When the vacancy–Mg complex (V_Zn–Mg_Zn) in InGaZnO4 in #10 (an ordered alloy) is calculated with HSE06 (remark: the host may rearrange around Mg_Zn–v_Zn(0); the host may rearrange around v_Zn(0)), the association energy (neutral defects, isolated defects minus complex) is 0.06 eV. We ran r2SCAN on the vacancy–F complex (V_O–F_O) in hexagonal La2O3 and found that its association energy (F_O• + V_O•• -> (F_O-V_O)•••, isolated defects minus complex) is -0.40 eV, its association energy (F_O• + V_O• -> (F_O-V_O)••, isolated defects minus complex) is -0.19 eV and its association energy (F_O• + V_O× -> (F_O-V_O)•, isolated defects minus complex) is -0.15 eV. We ran HSE06 on the Li–Ca complex (Li_Ga–Ca_Ga) in wurtzite GaN (remark: the host may rearrange around Ca_Ga–Li_Ga(0)) and found that its association energy (Ca_Ga× + Li_Ga× -> (Ca_Ga-Li_Ga)×, isolated defects minus complex) is 1.66 eV. When the P–As complex (P_Si–As_Si) in alpha-quartz SiO2 in #154 is calculated with r2SCAN, the association energy (As_Si• + P_Si• -> (As_Si-P_Si)••, isolated defects minus complex) is -1.19 eV. When the vacancy–Sc complex (V_O–Sc_Hf) in monoclinic HfO2 in #14 is calculated with HSE06, the association energy (Sc_Hf× + V_O•• -> (Sc_Hf-V_O)••, isolated defects minus complex) is 0.59 eV, the association energy (Sc_Hf′ + V_O•• -> (Sc_Hf-V_O)•, isolated defects minus complex) is 0.91 eV, the association energy (Sc_Hf′ + V_O• -> (Sc_Hf-V_O)×, isolated defects minus complex) is 0.50 eV, the association energy (Sc_Hf′ + V_O× -> (Sc_Hf-V_O)′, isolated defects minus complex) is 0.00 eV and the association energy (Sc_Hf′ + V_O′ -> (Sc_Hf-V_O)′′, isolated defects minus complex) is -0.25 eV. We ran HSE06 on the Si–N complex (Si_Zr–N_O) in monoclinic ZrO2 in #14 (remark: N_O–Si_Zr(+5) can rearrange into a lower defect; N_O–Si_Zr(+5) may not be converged) and found that its association energy (N_O••••• + Si_Zr× -> (N_O-Si_Zr)•••••, isolated defects minus complex) is 2.02 eV. We ran r2SCAN on the W–Al complex (W_Hf–Al_Zr) in HfZrO4 in #7 (an ordered alloy) and found that its association energy (Al_Zr× + W_Hf•• -> (Al_Zr-W_Hf)••, isolated defects minus complex) is 0.41 eV, its association energy (Al_Zr′ + W_Hf•• -> (Al_Zr-W_Hf)•, isolated defects minus complex) is 0.67 eV, its association energy (Al_Zr′ + W_Hf• -> (Al_Zr-W_Hf)×, isolated defects minus complex) is 0.39 eV, its association energy (Al_Zr′ + W_Hf× -> (Al_Zr-W_Hf)′, isolated defects minus complex) is 0.06 eV, its association energy (Al_Zr′ + W_Hf′ -> (Al_Zr-W_Hf)′′, isolated defects minus complex) is 0.11 eV and its association energy (Al_Zr′ + W_Hf′′ -> (Al_Zr-W_Hf)′′′, isolated defects minus complex) is 0.06 eV. When C on O's site next to Zr on Al's site in α-Al2O3 in R-3c is calculated with PBE0 (remark: C_O–Zr_Al(-2) is lower with its parts further apart; C_O–Zr_Al(-2) has rearranged away from the named sites; the host may rearrange around C_O–Zr_Al(-2)), the association energy (C_O′′ + Zr_Al× -> (C_O-Zr_Al)′′, isolated defects minus complex) is 0.77 eV.